Simulation summary

Q: What does r²SCAN+rVV10 give for Si₄O₅(PO₄)₂ in P1?
A: The unit cell volume is 538.1 Å³ and the number of formula units Z is 2.

Q: What does PET-MAD-S 1.6 (machine-learned potential) give for SnGe in I4̄m2?
A: The unit cell volume is 93.62 Å³ and the number of atoms in the cell is 4.

Task: estimate the PET-OMat-S (machine-learned potential) result for Mo₂CoNi in P4/mmm.
Answer: unit cell volume 53.04 Å³ and number of formula units Z 1

Task: estimate the DFT-PBE result for Tl₂CeP₂S₇ in P2₁/c.
Answer: unit cell volume 1350 Å³, number of atoms in the cell 48 and volume per atom 28.12 Å³

Task: estimate the DFT-PBEsol result for Mg₄AuCu₂Al in C2/m.
Answer: unit cell volume 265.3 Å³, number of formula units Z 2 and volume per atom 16.58 Å³

Q: What does DFT-r2SCAN give for Sr₂CrRuO₆ in P3̄m1?
A: The unit cell volume (30 atoms) is 361.5 Å³ and the volume per atom is 12.05 Å³.

Q: What does r²SCAN+rVV10 give for NbOBrF in C2?
A: The unit cell volume (Z = 4) is 300.2 Å³.

Q: What does DFT-PBE give for zinc-blende InP?
A: The unit cell volume is 211.4 Å³ and the number of formula units Z is 4.

Task: estimate the DFT-r2SCAN result for AcRhO3 in Pnma.
Answer: unit cell volume 262.6 Å³, number of atoms in the cell 20 and volume per atom 13.13 Å³

Q: What does DFT-PBE give for Mg₃Cd₄S₂Se₅ in R3m?
A: The unit cell volume (hexagonal axes) is 1153 Å³, the number of formula units Z is 3 and the volume per atom is 27.44 Å³.

Q: What does PET-MAD-S 1.6 (machine-learned potential) give for antiperovskite La3InN in Pm-3m?
A: The unit cell volume is 133.2 Å³, the number of formula units Z is 1 and the volume per atom is 26.65 Å³.

Q: What does DFT-r2SCAN give for BaNiC in P3̄m1?
A: The unit cell volume (24 atoms) is 482.9 Å³.

Q: What does PET-MAD-S 1.6 (machine-learned potential) give for PbCd₂S₂Se in P3m1?
A: The unit cell volume is 177.3 Å³, the number of formula units Z is 1 and the volume per atom is 29.55 Å³.

Task: estimate the DFT-PBEsol result for Hf₄Co₂NiIr in Pmm2.
Answer: unit cell volume (16 atoms) 255.1 Å³ and volume per atom 15.95 Å³

Task: estimate the PET-MAD-S 1.6 (machine-learned potential) result for rock-salt NaF in Fm3̄m.
Answer: unit cell volume (Z = 4) 97.17 Å³

Q: What does DFT-HSE06 give for Pb₂Sn₂S₃Te in Cm?
A: The unit cell volume is 447.2 Å³ and the number of formula units Z is 2.

Task: estimate the r²SCAN+rVV10 result for Na₃LaSb₂ in P3̄m1.
Answer: unit cell volume (Z = 1) 167.6 Å³ and volume per atom 27.94 Å³

Task: estimate the DFT-r2SCAN result for CsLuAu₂Sb₂ in P6₃/mmc.
Answer: unit cell volume (12 atoms) 360.7 Å³ and volume per atom 30.06 Å³

Q: What does PET-MAD-S 1.6 (machine-learned potential) give for 24R-SiC?
A: The unit cell volume (hexagonal axes) is 496.8 Å³ and the number of formula units Z is 24.

Task: estimate the DFT-r2SCAN result for YAgSn in P6̄2m.
Answer: unit cell volume 212.3 Å³, number of formula units Z 3 and volume per atom 23.59 Å³

Q: What does r²SCAN+rVV10 give for YTaF₈ in P1̄?
A: The unit cell volume (20 atoms) is 251.8 Å³.

Task: estimate the SevenNet-0 (machine-learned potential) result for Na₂SnCl₅F in Cm.
Answer: unit cell volume 450.1 Å³ and number of formula units Z 2

Task: estimate the DFT-PBEsol result for Ba2CoNbO6 in Fm-3m.
Answer: unit cell volume (40 atoms) 490.4 Å³

Task: estimate the DFT-PBEsol result for Li2BeSiTe4 in C2.
Answer: unit cell volume 430.1 Å³ and number of atoms in the cell 16